| Crystal | Symmetry | Method | ω_log (r2SCAN) [meV] | r2SCAN-calculated λ × mean-squared phonon energy [meV²] |
|---|---|---|---|---|
| PdSbAs | No. 198 | r2SCAN meta-GGA | 14.2 | 79 |